Simulation summary

Crystal & Symmetry & System & Functional & Remark & Result & lab value \\
\hline
Rb2K2CdSb2 & R-3m & - & GGA-PBEsol & - & hole mass (harmonic mean over directions) 1.360 m_e; shear modulus (Hill average) 5.95 GPa; Young's modulus (Hill average) 15.37 GPa; elastic constant C11 22.43 GPa; elastic constant C12 7.68 GPa & - \\
C & C2/m & uniaxial ε_[100] = +1%, ε⊥ = 0 & vdW-DF2 & - & hole mass (harmonic mean over directions) 0.571 m_e; energy relative to the unstrained cell 1.901 meV/atom; uniaxial stress, positive in tension 9.892 GPa & unstrained C (diamond, Fd-3m): hole mass 1.1 m_e (300 K) \\
Al2SiS & I-42d & - & TASK & - & hole mass (harmonic mean over directions) 0.602 m_e & - \\
Pb2SSe & P-4m2 & - & HSE12 & doubtful & hole mass (harmonic mean over directions) 0.545 m_e & - \\
BaSr3Zr4O12 & P-42m & - & r²SCAN & doubtful & hole mass (harmonic mean over directions) 2.971 m_e & - \\
cotunnite HfO2 & Pnma & - & r²SCAN & - & hole mass (harmonic mean over directions) 1.057 m_e & - \\
Na5BiO5 & C2/m & - & AM05 & doubtful & hole mass (harmonic mean over directions) 5.545 m_e & - \\
YCuSeTe & R-3m & - & GGA-PBEsol & - & hole mass (harmonic mean over directions) 0.269 m_e & - \\
scheelite-type YVO4 & I4_1/a & (100) in-plane biaxial strain of +2.4%, no out-of-plane cell relaxation & OFR2 & - & hole mass (harmonic mean over directions) 2.463 m_e & - \\
Li7O2Cl3 & I4/mmm & - & GGA-PBEsol & doubtful & hole mass (harmonic mean over directions) 1.567 m_e & - \\
Ga2S2Te & I4_1md & +0.5% [100] uniaxial strain & GGA-PBEsol & doubtful & hole mass (harmonic mean over directions) 0.495 m_e & - \\
AsSCl & P-1 & - & vdW-DF & - & hole mass (harmonic mean over directions) 0.916 m_e & - \\